Task: estimate the MEAM (force field) result for Co6Cu (space group R-3m) (+1% biaxial strain in the (0001) plane).
Answer: energy relative to the unstrained cell 2.377 meV/atom and mean in-plane stress, positive in tension 3.324 GPa

Q: What does PET-OMAD-S (machine-learned potential) give for monoclinic MoRb2O4 (+1.5% uniaxial strain along [100])?
A: The energy relative to the unstrained cell is 0.478 meV/atom and the uniaxial stress, positive in tension is 0.501 GPa.

Task: estimate the MACE-MPA-0 (machine-learned potential) result for D022 Al3V (space group I4/mmm, no. 139) (-2.4% uniaxial strain along [110]).
Answer: energy relative to the unstrained cell 7.704 meV/atom and uniaxial stress, positive in tension -7.511 GPa

Task: estimate the PBEsol result for NaCl-type BaS (+0.75% biaxial strain in the (111) plane).
Answer: energy relative to the unstrained cell 0.635 meV/atom and mean in-plane stress, positive in tension 0.534 GPa

Task: estimate the PBEsol result for Al (space group Fm-3m, no. 225) (-0.5% biaxial strain in the (110) plane) (remark: doubtful: the k-mesh, or the interpolation on it, may be too coarse).
Answer: energy relative to the unstrained cell 0.048 meV/atom and mean in-plane stress, positive in tension -0.368 GPa

Task: estimate the vdW-DF-C09 result for InTe (space group Fm-3m) (-3% biaxial strain in the (111) plane, other dimensions held) (remark: doubtful).
Answer: energy relative to the unstrained cell 18.02 meV/atom

Task: estimate the PET-OMAD-S+D3(BJ) (machine-learned potential) result for zinc-blende ZnO (+1% biaxial strain in the (001) plane).
Answer: energy relative to the unstrained cell 0.706 meV/atom and mean in-plane stress, positive in tension 0.931 GPa

Q: What does PET-MAD-S 1.6 (machine-learned potential) give for hcp Ag (space group P6_3/mmc, no. 194) (-0.5% biaxial strain in the (0001) plane)?
A: The energy relative to the unstrained cell is 0.443 meV/atom and the mean in-plane stress, positive in tension is -0.826 GPa.

Task: estimate the Vashishta (force field) result for cubic InP (space group F-43m, no. 216) (+2.4% uniaxial strain along [110]).
Answer: energy relative to the unstrained cell 3.632 meV/atom and uniaxial stress, positive in tension 1.903 GPa

Task: estimate the PET-OMAD-S (machine-learned potential) result for Ga3In5P3Sb5 (space group Pm, no. 6) (+1.2% biaxial strain in the (100) plane).
Answer: energy relative to the unstrained cell 2.033 meV/atom and mean in-plane stress, positive in tension 0.931 GPa

Task: estimate the PET-OMat-S (machine-learned potential) result for ZnSiN2 (space group P3m1, no. 156) (-2% biaxial strain in the (0001) plane).
Answer: energy relative to the unstrained cell 10.20 meV/atom and mean in-plane stress, positive in tension -7.826 GPa

Q: What does revPBE give for HgZnSSe (space group Pmm2, no. 25) (+1.5% biaxial strain in the (001) plane)?
A: The energy relative to the unstrained cell is 1.840 meV/atom and the mean in-plane stress, positive in tension is 0.787 GPa.

Q: What does PBE give for HgCdS2 (space group P-4m2, no. 115) (-0.75% biaxial strain in the (001) plane)?
A: The energy relative to the unstrained cell is 0.450 meV/atom and the mean in-plane stress, positive in tension is -0.329 GPa.

Task: estimate the PET-MAD-S 1.6 (machine-learned potential) result for wurtzite InN (+1.2% uniaxial strain along [11-20]).
Answer: energy relative to the unstrained cell 0.997 meV/atom and uniaxial stress, positive in tension 1.758 GPa

Q: What does MACE-MPA-0 (machine-learned potential) give for Cd2SSe (space group P-4m2) (-1.6% biaxial strain in the (001) plane)?
A: The energy relative to the unstrained cell is 1.640 meV/atom and the mean in-plane stress, positive in tension is -0.591 GPa.

Task: estimate the MACE-MPA-0 (machine-learned potential) result for Pb2ZrTiO6 (space group Amm2) (-2.25% biaxial strain in the (001) plane).
Answer: energy relative to the unstrained cell 4.760 meV/atom and mean in-plane stress, positive in tension -2.331 GPa

Task: estimate the PBEsol result for rock-salt BaSe (-3% uniaxial strain along [111], other dimensions held).
Answer: energy relative to the unstrained cell 6.562 meV/atom and uniaxial stress, positive in tension -1.857 GPa

Q: What does rSCAN give for antifluorite Be2C (-0.8% uniaxial strain along [111])?
A: The energy relative to the unstrained cell is 0.661 meV/atom and the uniaxial stress, positive in tension is -3.957 GPa.

Task: estimate the SevenNet-0 (machine-learned potential) result for Al2Ni3Ti3 (space group Pm, no. 6) (-1% biaxial strain in the (001) plane).
Answer: energy relative to the unstrained cell 1.176 meV/atom and mean in-plane stress, positive in tension -1.290 GPa

Q: What does GFN1-xTB (tight binding) give for InGa2P3 (space group P3m1) (-3% uniaxial strain along [0001], other dimensions held)?
A: The energy relative to the unstrained cell is 9.431 meV/atom and the uniaxial stress, positive in tension is -4.405 GPa.

Q: What does GFN1-xTB (tight binding) give for SnSiGe2 (space group I-42d) (+1.5% biaxial strain in the (001) plane)?
A: The energy relative to the unstrained cell is 3.401 meV/atom and the mean in-plane stress, positive in tension is 1.416 GPa.

Task: estimate the PET-OMat-S (machine-learned potential) result for cubic BaF2 (space group Fm-3m, no. 225) (-2% biaxial strain in the (111) plane).
Answer: energy relative to the unstrained cell 4.948 meV/atom and mean in-plane stress, positive in tension -1.986 GPa

Task: estimate the PBEsol result for Hg6ZnSeTe6 (space group R3m) (+2% uniaxial strain along [0001], other dimensions held).
Answer: energy relative to the unstrained cell 2.929 meV/atom and uniaxial stress, positive in tension 1.446 GPa

Task: estimate the Stillinger-Weber (force field) result for cubic ZnSe (-1% biaxial strain in the (001) plane).
Answer: energy relative to the unstrained cell 1.291 meV/atom and mean in-plane stress, positive in tension -0.910 GPa